Within r2SCAN, cubic Cs2NaZnF6 (Fm-3m) is found to have a cell volume (40 atoms) of 658.5 Å³ and a volume per atom of 16.46 Å³.
LiHgTa2O6 (R-3) was studied in r2SCAN+rVV10, where its unit cell volume (hexagonal axes, 60 atoms) equals 872.4 Å³.
Within r2SCAN+rVV10, Ag5AuTe6 (P-1) is found to have a volume of the unit cell of 312.2 Å³ and a number of formula units Z of 1.
Within GFN1-xTB (tight binding), cubic ordered In0.25Ga0.75N (Pm-3m) is found to have a volume of the conventional unit cell (8 atoms) of 94.34 Å³ and a volume per atom of 11.79 Å³.
Within vdW-DF2, tetragonal YAg2 (I4/mmm) is found to have a unit cell volume of 142.0 Å³ and a number of formula units Z of 2.
Within r2SCAN, orthorhombic LuScB8 (Cmmm) is found to have a volume of the unit cell of 382.8 Å³, a number of formula units Z of 4 and a volume per atom of 9.570 Å³.
Within PBEsol, tetragonal KLi2BN2 (I4/mmm) is found to have a conventional cell volume of 138.0 Å³, a number of atoms in the cell of 12 and a volume per atom of 11.50 Å³.
Within HSE06, monoclinic SnGeSTe (Cm) is found to have a volume of the unit cell of 429.4 Å³, a number of formula units Z of 4 and a volume per atom of 26.84 Å³.
SnGe2SeS2 (Cm) was studied in r2SCAN (remark: doubtful: it relaxed to a cell whose proportions differ from the given one's by over 8%), where its conventional cell volume (Z = 2) equals 285.3 Å³.
rhombohedral KReBr6 (R-3) was studied in PBEsol, where its unit cell volume (hexagonal axes, 24 atoms) equals 762.9 Å³.
Er2Pd6B (Fm-3m) was studied in r2SCAN, where its volume of the conventional unit cell equals 572.0 Å³ and its number of atoms in the cell equals 36.
In4SeS3 (P63/mmc) was studied in r2SCAN+rVV10, where its volume of the conventional unit cell equals 872.3 Å³ and its number of atoms in the cell equals 32.
wurtzite aluminium phosphide was studied in SCAN, where its volume of the unit cell (Z = 2) equals 81.62 Å³.
Within vdW-DF2, tetragonal Ni2NbGe2 (I4/mmm) is found to have a unit cell volume (Z = 2) of 154.0 Å³ and a volume per atom of 15.40 Å³.
Within r2SCAN, orthorhombic ZnInAlO4 (Imma) is found to have a volume of the unit cell of 309.7 Å³ and a number of formula units Z of 4.
zinc-blende cadmium(II) telluride (F-43m) was studied in PBEsol, where its cell volume V (Z = 4) equals 274.0 Å³.